Computed values

Calculations on a Sr antisite on the Sc site (Sr_Sc) in strontium scandium oxide Sr₃Sc₂O₆ (#139) with DD-RSH-CAM yield a (+1/-1) CTL above the VBM of 1.80 eV and a (+1/-1) CTL below the CBM of 3.71 eV.

With DFT (r2SCAN), we obtain for Mg2SiSe4 (Pnma) a bandgap temperature coefficient dE_g/dT at 300 K of -0.52 meV/K, a zero-point renormalization of the band gap of -139 meV, a total bandgap shift (zero-point + thermal) at 300 K of -234 meV, an Eg(300 K) − Eg(0 K) of -95 meV and an average electronic dielectric constant of 5.50.

Calculations on B2 AlIr with r²SCAN+DMFT at 600 K with a fixed double counting yield a magnetic-ion PDOS normalized to the total DOS at the poorer DMFT gap edge (0 when the gap is absent or determined by a wide band) of 0.00 %.

With hybrid DFT (HSE06), we obtain for the titanium tantalum oxide Ti₂Ta₂O₉ (#65) a calculated direct gap Eg^dir of 3.65 eV and a calculated fundamental gap including spin–orbit effects of 3.08 eV.

Calculations on the tungsten molybdenum selenide WMo₂Se₆ (#156) with r²SCAN shifted to the HSE06 gap with spin–orbit coupling yield a refractive index for 589 nm light polarised normal to the c axis of 4.65 and a refractive index at 589 nm for light polarized along c of 3.25.

Calculations on the potassium vanadium nitride KVN₂ (#227) with hybrid DFT (HSE06) yield a Poisson's ratio νH in the Hill approximation of 0.358, a polycrystalline longitudinal elastic wave velocity vl of 7.681 km s⁻¹, a speed of sound (shear waves, polycrystal) of 3.616 km s⁻¹ and an elastic Debye temperature θD of 470.6 K.

With hybrid DFT (HSE06), we obtain for CaP2GeO6 (R-3) (on the lattice of CaB2GeO6) a calculated Eg^dir of 5.308 eV.

Calculations on the (110) surface of iridium rhodium zinc silicide IrRhZnSi (#216) (8.4 Å thick film) with DFT (r2SCAN) yield an E_surf of 1.4 J/m^2.

Calculations on TiMo3 (Immm) with DFT (r2SCAN) yield a L* value of 83, an a* of 1, a CIELAB b* of 2 and a chroma C* of 2.

With DFT (r2SCAN), we obtain for the magnesium iron ruthenium carbide MgFeRu₂C (#123) a max. atomic-sphere spin moment ms of 2.49 μB.

With DFT (PBEsol), we obtain for the (010) surface of lanthanum molybdenum carbide La₂Mo₂C₃ (#12) (5.1 Å thick film) a WF of 2.9 eV.

With DD-RSH-CAM, we obtain for Mg2RuH6 (Fm-3m) (remark: doubtful: the step to a band edge, which was taken from another method's bands, may not hold here) a calculated E_gap of 5.3 eV.

Calculations on Sr2Au4Zn3Ga (P-4m2) with DFT (r2SCAN) yield a resistivity–mean free path product along the worst axis of 31.8 ×10⁻¹⁶ Ω m².

With r²SCAN+D4, we obtain for rhombohedral antimony telluride (#166) a magnetic moment of 0.0 μ_B/atom.

With r²SCAN+D3(BJ), we obtain for C₃Se₈ (#2) (under an applied pressure of 1 GPa) a hole effective mass (harmonic mean over directions) of 0.867 m_0.

Calculations on ordered AgGa₀.₇₅Al₀.₂₅ (#12) with DFT (r2SCAN) yield an average volume of silver atoms by Bader partitioning of 18.3 Å³, an average volume of gallium atoms by Bader partitioning of 16.5 Å³ and an average volume of aluminum atoms by Bader partitioning of 12.4 Å³.

With r²SCAN+rVV10, we obtain for intermetallic Ca₂MgAl (#225) a density ρ of 1.98 g/cm³, a formation energy with respect to competing phases of 32 meV per atom, an atomization energy per atom of 2.67 eV/atom and a N(EF) of 0.48 per eV per atom.

With r²SCAN+rVV10, we obtain for a neutral Zn vacancy (V_Zn) in zinc polonide (#216) (in the zinc-rich limit) a formation enthalpy of 1.4 eV.

With DFT (r2SCAN), we obtain for intermetallic Sc₂ZnAl₃ (#194) a hyperbolic spectral bandwidth Δ(ħω) of 0.00 eV and an average interband contribution to Im(ε) in the 800–2500 nm range of 33.

Calculations on BaAg2BiSb (P4/nmm) with r²SCAN+rVV10 yield a volume per atom of 28 A^3/atom.

Calculations on intermetallic LaIr (#63) with DFT (r2SCAN) yield a principal component of the electric field gradient at the lanthanum site of 4.87 ×10²¹ V/m², a quadrupole asymmetry parameter for lanthanum of 0.61, a La quadrupolar coupling magnitude of 24.3 MHz and a maximum lanthanum nuclear quadrupole resonance (NQR) frequency of 5.00 MHz.

With DFT (r2SCAN), we obtain for Si₃As₄ (#215) a 3p-projected electron count per Si site in the occupied bands of 2.5, a 4s-projected electron count per As site in the occupied bands of 1.6, a band center ε_4s − E_VBM of occupied As states of -10.61 eV, a 4p-projected electron count per As site in the occupied bands of 3.5 and a band center ε_4p − E_VBM of occupied As states of -3.29 eV.

Calculations on RhCu (R-3m) with DFT (r2SCAN) yield a Curie temperature of 100 K, a magnetic ordering temperature in the mean-field approximation of 123 K, a Curie–Weiss temperature of 123 K and a total magnon bandwidth W_mag of 236 meV.

Calculations on Ca2LaAgTe4 (P2/m) with r²SCAN+rVV10 yield a formation energy of -1.5 eV/atom.